Simulation summary

crystal & space group & system & functional & remark & result & lab value \\
\hline
LaCu2BiO2Te2 & Cmm2 & - & GGA-PBEsol & - & median energy of optical excitations 3.173 eV & - \\
LaAg(SeO4)2 & P-1 & - & r²SCAN & - & EFG tensor eigenvalue V$_{zz}$ for Ag 5.98 ×10²¹ V/m²; asymmetry parameter of the electric field gradient at Ag 0.28; EFG tensor eigenvalue V$_{zz}$ for La 10.7 ×10²¹ V/m²; asymmetry parameter of the electric field gradient at La 0.62; La quadrupolar coupling constant C$_Q$ (absolute value) 53.2 MHz; highest zero-field quadrupole resonance frequency of the La nuclei 10.9 MHz & - \\
CeAsO$_4$Cl & C2/m & - & r2SCAN shifted to the HSE06 gap & - & long-wavelength refractive index 2.10; ion-clamped dielectric constant 4.39; refractive index at 589 nm 2.30; zero-frequency electronic birefringence Δn(0) 0.250; refractive-index anisotropy at 589 nm 0.396; photon energy at which the direct absorption coefficient reaches 1 μm⁻¹ 2.59 eV & - \\
Cs2CdGe3S8 & P212121 & on the r2SCAN+rVV10 structure & DD-r2SCANH with r2SCAN's spin-orbit coupling & - & calculated band-gap energy 4.22 eV & band gap = 3.38 eV (orthorhombic) \\
Rh$_2$NiYB & P4/mmm & - & r²SCAN & - & Y 4d projected DOS at the Fermi level (states/eV per Y atom) 0.013; Ni 3d projected DOS at the Fermi level (states/eV per Ni atom) 0.049; Rh 4d projected DOS at the Fermi level (states/eV per Rh atom) 0.046; B 2p projected DOS at the Fermi level (states/eV per B atom) 0.048 & - \\
Tb$_{3}$CuGeSe$_{7}$ & P6$_{3}$ & - & r²SCAN & - & K$_0$ 57 GPa & - \\
Zr3Cu5 & C2 & no spin & r²SCAN & - & formation energy -0.08 eV atom⁻¹ & - \\
LaCu2Zn4 & I4/mmm & (101) surface, 12.1 Å film & r2SCAN+D3(BJ)+SOC & - & average DOS within approximately ±0.2 eV of the Fermi level 0.461 states/eV per atom & - \\
Cu$_3$TeS$_2$ & C2/m & - & r²SCAN & - & ε′(633 nm) -1.8; dielectric loss factor ε″ at 633 nm wavelength 8.3 & - \\
amorphous W58Ta37Y5 & - & - & r²SCAN & a learned potential made the glass & density ρ 16.497 g/cm³; E$_{form}$ 0.312 eV atom⁻¹ & - \\
Cs2TlFeF6 & Fm-3m & - & r2SCAN+U and HSE06 & - & max. polar LO freq. 510 cm⁻¹ & - \\
2H-CuYO$_2$ & P6$_3$/mmc & - & G0W0+BSE & - & binding energy of the lowest Q = 0 exciton 1.048 eV; photon energy of the first optically allowed exciton resonance 3.699 eV; n(589 nm) with excitonic effects 2.283 & - \\
Pd$_3$Se(110) & Cmcm & top layer Pd, then Se & r²SCAN & - & direction-averaged surface stress (tensile positive) 0.9 N/m & - \\
Al$_4$Mo$_3$Ge$_2$ & C2 & - & r²SCAN & - & ε″ (interband, 0.5 eV) 25; ε″ (interband, 0.75 eV) 24; ε″ (interband, 1 eV) 28; ε″ (interband, 1.25 eV) 21; ε″ (interband, 1.5 eV) 18; ε″ (interband, 2 eV) 16 & - \\
Ca2Rh3IrGe4 & P-4m2 & - & r²SCAN & - & Rh 4d orbital occupancy per atom 8.4; occupied Rh 4d band center relative to the Fermi level -3.02 eV; Ir 5d orbital occupancy per atom 8.2; occupied Ir 5d band center relative to the Fermi level -3.26 eV; Ge 4s orbital occupancy per atom 1.5; occupied Ge 4s band center relative to the Fermi level -9.41 eV & - \\
In$_8$FeY$_2$ & P4/mmm & - & r²SCAN & - & magnetic moment per atom 0.00 Bohr magnetons per atom & - \\
TaTeO$_5$ & P1 & - & r²SCAN & - & powder d$_{eff}$ 12.1 pm/V; maximum second-order NLO coefficient d for co-polarized fundamental and SH waves 22.8 pm/V; Miller coefficient 0.170 pm/V & - \\
Fe$_6$MoTi$_2$ & R$\bar{3}$m & - & r²SCAN & - & density ρ 7.37 g/cm³; E$_{compound}$ − E$_{competing}$ phases 84 meV per atom; cohesive energy 4.84 eV atom⁻¹; N(E$_F$) 0.70 per eV per atom & - \\
BiPd$_6$Sb & Pmma & Mössbauer signal from 121Sb nuclei & r²SCAN & - & δ(Sb) relative to InSb 1.10 mm/s; eQV_zz(Sb) 0.33 mm/s & - \\
Al$_5$Cu$_2$Hf & I4/mmm & - & r²SCAN & - & spectral position of the reflectivity minimum 470 nm; R$_{min}$ at the reflectivity dip 54 % & - \\
HoNiSb2 & P4/nmm & 121Sb Mössbauer spectrum & r²SCAN & - & site-averaged isomer shift δ$_{IS}$ (rel. to InSb) 0.17 mm/s & - \\
KDyS$_2$ (10$\bar{1}$4) [R$\bar{3}$m] grown on Sb$_2$Se$_3$ (101) [Pnma] & - & - & r2SCAN+rVV10 & - & work of separation (WoS) 0.396 J m-2; shortest interfacial contact distance 2.80 Å; interface dipole potential step ΔV -0.636 eV & - \\
AgReO4 & F-43m & - & r²SCAN & - & formation energy -1.33 eV atom⁻¹ & AgReO4 (I41/a): formation enthalpy = -176 kcal/mol (298 K) \\
Zn$_5$MgS$_6$ & C222 & keeping the MgCd$_5$S$_6$ lattice & HSE & - & m$_e$* 0.19 m_e & - \\